Simulation summary

- Sr2NbO4 in Cmce: DFT-r2SCAN largest atom-resolved magnetic moment 0.31 Bohr magnetons, magnetisation μ0M 0.00 T, magnitude of the spin polarisation of the Fermi-level density of states 0.00 %, energetic preference for ferromagnetism over the lowest-lying alternative ordering -7 meV per magnetic atom